Calculated properties

In experiments on Cu2GeTe3 (phase not stated), the resistivity is 714.3 μΩ cm (298 K, conductivity, metallic compound). Calculations on Cu2GeTe3 (Imm2) with PBEsol + SOC yield a room-temperature resistivity of 74.0 micro-ohm cm. Calculations on Nb$_{15}$Ru (Pm$\bar{3}$m, #221) with r2SCAN yield a room-temperature resistivity of 22.0 micro-ohm cm. With PBEsol, we obtain for Ca$_2$Cu$_3$Sn (R$\bar{3}$m, #166) (on the lattice of Ca2Pt3Sn) a room-temperature resistivity of 22.6 micro-ohm cm. Calculations on CuSmSn (P6$_3$mc, #186) with r2SCAN yield a room-temperature resistivity of 33.0 micro-ohm cm. Calculations on CRh$_3$Y (Pm$\bar{3}$m, #221) with r2SCAN yield a room-temperature resistivity of 26.0 micro-ohm cm. Calculations on LaSr$_4$ (R$\bar{3}$m, #166) with r2SCAN (remark: doubtful) yield a room-temperature resistivity of 72.2 micro-ohm cm. Calculations on Y3Co3Si7 (Amm2) with r2SCAN yield a room-temperature resistivity of 76.0 micro-ohm cm. Calculations on AuIrSn$_2$ (P$\bar{3}$m1, #164) with PBEsol + SOC yield a room-temperature resistivity of 15.0 micro-ohm cm. With PBEsol, we obtain for Ga$_2$RhRu (Fm$\bar{3}$m, #225) a room-temperature resistivity of 4.7 micro-ohm cm. With r2SCAN, we obtain for NPbTb$_2$ (P6$_3$/mmc, #194) a room-temperature resistivity of 26.8 micro-ohm cm. With PBEsol, we obtain for Co$_3$Mn$_3$Si$_2$ (R3m, #160) a room-temperature resistivity of 150.0 micro-ohm cm. Calculations on Ir$_6$WZr (P4/mmm, #123) (on the lattice of TaWIr6) with PBEsol yield a room-temperature resistivity of 8.2 micro-ohm cm. Calculations on LaSnZn (P6$_3$/mmc, #194) with r2SCAN yield a room-temperature resistivity of 58.0 micro-ohm cm. In experiments on AlZr3 (Pm-3m), the resistivity is 93 μΩ cm (293 K). Calculations on L12 AlZr$_3$ with r2SCAN yield a room-temperature resistivity of 37.0 micro-ohm cm. Calculations on AlCu$_2$Nb (P4mm, #99) with PBEsol yield a room-temperature resistivity of 10.9 micro-ohm cm. Calculations on Ir$_2$ZnZr (P4/mmm, #123) with PBEsol yield a room-temperature resistivity of 8.9 micro-ohm cm. Calculations on CuGe$_2$La (Cmcm, #63) with r2SCAN yield a room-temperature resistivity of 36.0 micro-ohm cm. Calculations on MnZn$_2$ (I4$_1$/amd, #141) with PBEsol yield a room-temperature resistivity of 20.0 micro-ohm cm. Calculations on HfZr2N (Cmc21) with r2SCAN yield a room-temperature resistivity of 62.0 micro-ohm cm. With r2SCAN, we obtain for AgIrW$_2$ (Pmmm, #47) a room-temperature resistivity of 18.9 micro-ohm cm. With PBEsol, we obtain for AlCuGaIr (Cmme, #67) a room-temperature resistivity of 21.9 micro-ohm cm. With PBEsol, we obtain for IrCu3 (Pm-3m) a room-temperature resistivity of 10.4 micro-ohm cm. With r2SCAN, we obtain for CuInSrZn$_2$ (Imm2, #44) a room-temperature resistivity of 16.6 micro-ohm cm. With r2SCAN, we obtain for Au$_2$SrZn (R$\bar{3}$m, #166) a room-temperature resistivity of 12.7 micro-ohm cm.